r2SCAN+U run on Br6NpRb2 (space group P4/mnc) finished: unit-cell volume = 671.2 Å³, number of atoms in the cell = 18
r2SCAN+rVV10 run on Co4N (space group Pm-3m) finished: unit-cell volume = 50.38 Å³, number of atoms in the cell = 5, volume per atom = 10.08 Å³
CHGNet 0.3.0 (machine-learned potential) run on CuAu-ordered Ga0.5Al0.5N (space group P-4m2) finished: unit-cell volume = 44.67 Å³, number of atoms in the cell = 4
r2SCAN run on KSCl5 (space group P1) finished: unit-cell volume = 201.5 Å³, number of atoms in the cell = 7, volume per atom = 28.78 Å³
MACE-MPA-0 (machine-learned potential) run on cubic BaO3Ti finished: unit-cell volume (Z = 1) = 65.52 Å³
optB88-vdW run on W2IrRu (space group Cmmm) finished: unit-cell volume = 120.5 Å³, number of formula units Z = 2
PET-OMAD-S (machine-learned potential) run on HgPbS2 (space group P-4m2) finished: unit-cell volume = 119.0 Å³, number of atoms in the cell = 4
r2SCAN+rVV10 run on Ag4CuLa5 (space group P4/mmm) finished: unit-cell volume = 264.8 Å³, number of formula units Z = 1
r2SCAN+U run on Zn2Fe(PO4)2·4H2O (space group P21/c) finished: unit-cell volume = 473.5 Å³, number of formula units Z = 2, volume per atom = 9.470 Å³
PBE run on GeHfSi3V3 (space group Pm) finished: unit-cell volume (8 atoms) = 117.3 Å³
SevenNet-0 (machine-learned potential) run on YbPbS2 (space group R-3m) finished: unit-cell volume (hexagonal axes) = 302.6 Å³, number of formula units Z = 3
vdW-DF2 run on Al4MoPt2W (space group Pmmm) finished: unit-cell volume = 130.0 Å³, number of formula units Z = 1